DFT results

TiPt₂Zn₂ in C2/m, No. 12 by DFT (r2SCAN) → Ti 3d contribution to N(E_F) in states per eV per Ti atom 1.16, Pt 5d contribution to N(E_F) in states per eV per Pt atom 0.22, Zn 3d contribution to N(E_F) in states per eV per Zn atom 0.011
Ni₂TiS₃ in P2₁/m, No. 11 by r2SCAN+rVV10 → Ni 3d contribution to N(E_F) in states per eV per Ni atom 0.69, Ti 3d contribution to N(E_F) in states per eV per Ti atom 0.33, S 3p contribution to N(E_F) in states per eV per S atom 0.30
BaTi₄Se₈ in R-3m, No. 166 by r2SCAN+rVV10 → Ba 5d contribution to N(E_F) in states per eV per Ba atom 0.091, Ti 3d contribution to N(E_F) in states per eV per Ti atom 1.51, Se 4p contribution to N(E_F) in states per eV per Se atom 0.10
CaLa₂ScBi₄ in P2/m, No. 10 by r2SCAN+rVV10 → Ca 3d contribution to N(E_F) in states per eV per Ca atom 0.28, La 5d contribution to N(E_F) in states per eV per La atom 0.25, La 4f contribution to N(E_F) in states per eV per La atom 0.098, Sc 3d contribution to N(E_F) in states per eV per Sc atom 0.20, Bi 6s contribution to N(E_F) in states per eV per Bi atom 0.004, Bi 6p contribution to N(E_F) in states per eV per Bi atom 0.60
La₂ScIr₄Sb₃ in P-4m2, No. 115 by DFT (r2SCAN) → La 5d contribution to N(E_F) in states per eV per La atom 0.72, La 4f contribution to N(E_F) in states per eV per La atom 0.11, Sc 3d contribution to N(E_F) in states per eV per Sc atom 0.75, Ir 5d contribution to N(E_F) in states per eV per Ir atom 0.33, Sb 5s contribution to N(E_F) in states per eV per Sb atom 0.027, Sb 5p contribution to N(E_F) in states per eV per Sb atom 0.26
MgMn4S8 in R-3m by DFT (r2SCAN) → Mn 3d contribution to N(E_F) in states per eV per Mn atom 0.29, S 3p contribution to N(E_F) in states per eV per S atom 0.20
LiMnNiGe in F-43m, No. 216 by DFT (r2SCAN) → Mn 3d contribution to N(E_F) in states per eV per Mn atom 0.11, Ni 3d contribution to N(E_F) in states per eV per Ni atom 0.20, Ge 4s contribution to N(E_F) in states per eV per Ge atom 0.031, Ge 4p contribution to N(E_F) in states per eV per Ge atom 0.24
V3Mn8In in P3m1 by DFT (r2SCAN) → V 3d contribution to N(E_F) in states per eV per V atom 1.00, Mn 3d contribution to N(E_F) in states per eV per Mn atom 0.53, In 5s contribution to N(E_F) in states per eV per In atom 0.029, In 5p contribution to N(E_F) in states per eV per In atom 0.24